We ran DFT-r2SCAN on the (001) surface plane of Al4Pt4Ba3 in Cmcm, #63 (terminated by Al over BaPt2Al2) and found that its work function is 3.17 eV. We ran r²SCAN+SOC on Nb2O3 in R-3, #148 (remark: The undoped crystal's own electrons and holes change the coefficient by 10 μV/K or more up to 10¹⁸ per cm³ at 300 K, up to 10²⁰ at 600 K and up to 10²⁰ at 900 K, and the second set's often at heavier doping and lower temperature too. Those values hang on the gap, and on giving electrons and holes the same relaxation time. r2SCAN usually makes a gap too narrow. HSE06 gives these bands a gap of 0.49 eV) and found that its 300 K conductivity-to-relaxation-time ratio (undoped) is 0.055 ×10¹⁸ per Ω m s, its 600 K conductivity-to-relaxation-time ratio (undoped) is 1.2 ×10¹⁸ per Ω m s and its 900 K conductivity-to-relaxation-time ratio (undoped) is 3.3 ×10¹⁸ per Ω m s. When RuAl2Sn4 in C2 is calculated with PET-MAD, harmonic, on a structure that the potential relaxed and DFT didn't, the minimum optical mode frequency at Γ from a machine-learning force field (MLFF, imaginary modes negative) is 16 cm^-1, the highest Γ-point phonon frequency without LO-TO splitting (machine-learning potential) is 431 cm^-1, the lowest phonon frequency at cell-doubling wavevectors from a machine-learning potential (negative if imaginary) is 8 cm^-1, the largest imaginary phonon frequency from a machine-learning potential (given as negative, 0 if none) is 0 cm^-1, the maximum phonon frequency (machine-learning potential) is 431 cm^-1 and the MLIP-predicted mean phonon wavenumber is 176 cm^-1. We ran DFT-PBEsol on Ga3Ag2Ca in P6/mmm, #191 (remark: doubtful) and found that its minimum optical phonon frequency ω_min at the Γ point (imaginary modes negative) is 23.72 cm^-1. When Se(In) in In2Se2S in I41md, #109 (in the growth that favours it most) is calculated with r²SCAN+rVV10 with HSE06 band edges (remark: further charges may be stable), the ΔEf(q = +1) with the Fermi energy at the VBM is 0.71 eV, the ΔEf(q = 0) with the Fermi energy at the VBM is 1.40 eV, the ΔEf(q = -1) with the Fermi energy at the VBM is 2.51 eV, the ΔEf(q = -2) with the Fermi energy at the VBM is 4.26 eV and the ΔEf(q = -3) with the Fermi energy at the VBM is 6.01 eV. When In3GaN4 in Cm (at 300 K) is calculated with DFT-r2SCAN, the Λ_median of heat-carrying phonons is 240 nm, the median group velocity of heat-carrying phonons is 2.7 km s⁻¹ and the median τph (heat carriers) is 84 ps. We ran r²SCAN+SOC on ZnCu3Y2 in R-3m, #166 and found that its E_f is -0.22 eV atom⁻¹. We ran DFT-r2SCAN on Hf2Pd9Sn in P4/mmm (remark: metallic, and in good metals electrons carry most of the heat) and found that its Pugh ratio (K/G) is 2.23, its P-wave velocity VP is 4.84 km s⁻¹, its transverse speed of sound is 2.57 km s⁻¹, its vm is 2.87 km s⁻¹, its Debye temperature TD is 340 K and its amorphous limit of the lattice thermal conductivity is 0.88 W m-1 K-1. We ran r²SCAN+rVV10 on C2H2AgClN2S2 in P212121, #19 and found that its C44 is 13.2 GPa, its C55 is 11.7 GPa and its C66 is 1.5 GPa. When InBi3Ag4S8 in R-3m, #166 is calculated with DFT-r2SCAN, the CIE L* is 74, the a* coordinate in CIELAB color space is -3, the yellowness (b*) is -5 and the CIELAB chroma is 6. When SrLaN4 in C2 is calculated with DFT-r2SCAN, the surface energy of the most stable facet and termination in the N-rich limit is 0.39 J/m2 and the work function of the most stable termination of the lowest-energy surface in the N-rich limit is 3.17 eV. When Hf vacancy in CuScHfS4 in Imma is calculated with r²SCAN with HSE06 band edges (remark: further charges may be stable), the (0/4-) thermodynamic transition level above the valence band edge is 0.55 eV and the (0/4-) thermodynamic transition level below the conduction band edge is 0.35 eV.